DFT results

According to r2SCAN+rVV10 shifted to the HSE06 gap, AgCuBrCl<sub>2</sub> (P-1) has a calculated absorption onset relative to the band gap of 0.01 eV, an E<sub>onset</sub> (direct absorption, α = 10/μm) of 2.11 eV and an ideal solar cell efficiency for a 0.5 μm thick absorber with direct absorption only of 21.8 %.
According to r2SCAN+rVV10 shifted to the HSE06 gap, NaTlWS<sub>4</sub> (P2<sub>1</sub>/m) has a calculated absorption onset relative to the band gap of 0.29 eV, an E<sub>onset</sub> (direct absorption, α = 10/μm) of 3.00 eV, an α<sub>dir</sub>(589 nm) of 0.00 per μm and an ideal solar cell efficiency for a 0.5 μm thick absorber with direct absorption only of 5.4 %.
At the r2SCAN+rVV10 shifted to the HSE06 gap level, RbTl<sub>2</sub>TaCl<sub>8</sub> (P2/m) shows a calculated absorption onset relative to the band gap of 0.06 eV, an E<sub>onset</sub> (direct absorption, α = 10/μm) of 2.56 eV, an α<sub>dir</sub>(589 nm) of 0.00 per μm and an ideal solar cell efficiency for a 0.5 μm thick absorber with direct absorption only of 15.2 %.
According to r2SCAN shifted to the HSE06 gap with spin–orbit coupling, Y<sub>4</sub>Bi<sub>2</sub>S<sub>9</sub> (P-3c1) has a calculated absorption onset relative to the band gap of 0.07 eV, an E<sub>onset</sub> (direct absorption, α = 10/μm) of 2.57 eV, an α<sub>dir</sub>(589 nm) of 0.00 per μm and an ideal solar cell efficiency for a 0.5 μm thick absorber with direct absorption only of 17.1 %.
According to r2SCAN shifted to the HSE06 gap, K<sub>2</sub>RhF<sub>8</sub> (C2/m) has a calculated absorption onset relative to the band gap of 0.26 eV, an α<sub>dir</sub>(589 nm) of 0.00 per μm and an ideal solar cell efficiency for a 0.5 μm thick absorber with direct absorption only of 5.6 %.
According to r2SCAN shifted to the HSE06 gap, alpha-HC(NH<sub>2</sub>)<sub>2</sub>SnI<sub>3</sub> (Amm2) has a calculated absorption onset relative to the band gap of 0.15 eV, an E<sub>onset</sub> (direct absorption, α = 10/μm) of 1.94 eV, an α<sub>dir</sub>(589 nm) of 15 per μm and an ideal solar cell efficiency for a 0.5 μm thick absorber with direct absorption only of 28.6 %.
According to r2SCAN+rVV10 shifted to the HSE06 gap, RbTlSnS<sub>3</sub> (Cmcm) has a calculated absorption onset relative to the band gap of 0.41 eV, an E<sub>onset</sub> (direct absorption, α = 10/μm) of 2.61 eV, an α<sub>dir</sub>(589 nm) of 0.00 per μm and an ideal solar cell efficiency for a 0.5 μm thick absorber with direct absorption only of 10.7 %.
At the r2SCAN shifted to the HSE06 gap level, Ca<sub>7</sub>SnN<sub>6</sub> (Ibam) shows a calculated absorption onset relative to the band gap of 0.28 eV, an E<sub>onset</sub> (direct absorption, α = 10/μm) of 3.29 eV, an α<sub>dir</sub>(589 nm) of 0.00 per μm and an ideal solar cell efficiency for a 0.5 μm thick absorber with direct absorption only of 14.3 %.
According to r2SCAN+rVV10 shifted to the HSE06 gap, Tl<sub>2</sub>SrO<sub>2</sub> (R-3m) has a calculated absorption onset relative to the band gap of 0.27 eV, an E<sub>onset</sub> (direct absorption, α = 10/μm) of 3.20 eV, an α<sub>dir</sub>(589 nm) of 0.00 per μm and an ideal solar cell efficiency for a 0.5 μm thick absorber with direct absorption only of 8.1 %.
At the r2SCAN shifted to the HSE06 gap level, Cd<sub>2</sub>OS (Pnma) shows a calculated absorption onset relative to the band gap of 0.28 eV, an E<sub>onset</sub> (direct absorption, α = 10/μm) of 2.95 eV, an α<sub>dir</sub>(589 nm) of 5.6 per μm and an ideal solar cell efficiency for a 0.5 μm thick absorber with direct absorption only of 24.2 %.
At the r2SCAN+rVV10 shifted to the HSE06 gap level, VSe2Br2 (P-1) shows a calculated absorption onset relative to the band gap of 0.12 eV, an E<sub>onset</sub> (direct absorption, α = 10/μm) of 2.70 eV, an α<sub>dir</sub>(589 nm) of 0.00 per μm and an ideal solar cell efficiency for a 0.5 μm thick absorber with direct absorption only of 17.3 %.
According to r2SCAN+U shifted to the HSE06 gap, MgCrO<sub>3</sub> (P-1) has a calculated absorption onset relative to the band gap of 0.14 eV, an E<sub>onset</sub> (direct absorption, α = 10/μm) of 2.77 eV, an α<sub>dir</sub>(589 nm) of 0.00 per μm and an ideal solar cell efficiency for a 0.5 μm thick absorber with direct absorption only of 13.2 %.